Computed values

r2SCAN predicts that CaMgZn (space group No. 62) has a shear modulus of elasticity of 19.0 GPa, a modulus of elasticity of 48.8 GPa, a negative ratio of transverse to axial strain of 0.29, a volumetric mass density of 2.93 g/cm3, a hydrostatic bulk modulus of 38.1 GPa and a Ranganathan–Ostoja-Starzewski anisotropy index of 1.9.

r²SCAN+U predicts that a neutral vacant Ni site in beta-nickel pyroarsenate (under nickel-rich conditions) (remark: Another defect let the crystal relax to a form that is 3 meV per atom lower, so the crystal is unstable at 0 K) has a change in total magnetization of 0.0 Bohr magnetons.

r2SCAN predicts that the GaN/Al₀.₇Pr₀.₃O₁.₅ interface (remark: a learned potential made the glass) has a density ρ of the insulating film of 4.19 g/cm3 and an insulator ε_∞ of 3.10.

r2SCAN predicts that V₄W₅Mo (space group No. 12) has an imaginary dielectric function ε_2 (interband only) at 0.5 eV of 65, an imaginary dielectric function ε_2 (interband only) at 0.75 eV of 41, an imaginary dielectric function ε_2 (interband only) at 1 eV of 33, an imaginary dielectric function ε_2 (interband only) at 1.25 eV of 33, an imaginary dielectric function ε_2 (interband only) at 1.5 eV of 31 and an imaginary dielectric function ε_2 (interband only) at 2 eV of 25.

r²SCAN+rVV10 gives a tetragonal CaHCl(001)/tetragonal CuBSe₂(101) junction a W_sep of 0.241 J m-2, a minimum interfacial distance of 2.46 angstrom and an interfacial dipole energy of -0.509 eV.

r²SCAN+rVV10 with HSE06 band edges predicts that a vacant S site in Ag₂HgGeTe₂S₂ (space group No. 5) (in the growth environment that most promotes this defect) (remark: further charges may be stable) has a formation energy E_f of the defect with charge 0 for a Fermi level at the top of the valence band of 0.86 eV.

r2SCAN predicts that Ca3LaIn2 (space group Pmc21) has a calculated electronic band gap of 0.00 eV.

r2SCAN gives a neutral As vacancy (site 1 of 2) in Nb4AsP3 (space group Pmm2) (32-atom cell) a mean radial displacement of the defect's first coordination shell (positive outward) of -0.010 angstrom and a largest displacement of a host atom of 0.060 angstrom.

r2SCAN predicts that SrAu₁₂ (space group No. 139) has an Au 5d PDOS per atom integrated over occupied states of 9.8 and a gold 5d band centre (filled states only, Fermi level at zero) of -4.25 eV.

r2SCAN gives PtZn₇ (space group No. 225) a shear modulus of elasticity of 39.4 GPa, a modulus of elasticity of 107 GPa, a negative ratio of transverse to axial strain of 0.35, a volumetric mass density of 9.69 g/cm3, a hydrostatic bulk modulus of 122 GPa and a Ranganathan–Ostoja-Starzewski anisotropy index of 0.77.

r2SCAN predicts that Ni₂Cu₃Al₃ (space group No. 189) has a hyperbolic bandwidth of 0.00 eV and a mean interband ε″ (800–2500 nm) of 23.

HSE06 gives the B-B pair (B_Ge–B_Ge) in zinc-blende SiGe (alloy with ordered site occupancy) (remark: shallow levels aren't counted) a charge state stable across the entire band gap of -2 e.

r2SCAN predicts that calcium tellurite (space group No. 4) has a low-frequency dielectric constant of 9.4. Experimentally, CaTeO3 (phase not stated) has a static permittivity of 17.4 (ceramic, at 10 GHz).

r2SCAN predicts that WSI (space group No. 216) has a calculated minimum direct band gap with spin-orbit coupling of 1.28 eV.

r²SCAN+rVV10 gives C₆H₈MnO₄S₂ (space group No. 18) a mass-specific isochoric heat capacity at 298 K of 0.876 kJ/(kg K).

MACE-MPA-0 (machine-learned potential) predicts that a sheet of UNI (space group P4/nmm) (1 layer) (remark: doubtful: it includes the strain energy of another functional's geometry) has a formation energy per atom of -1.40 eV/atom.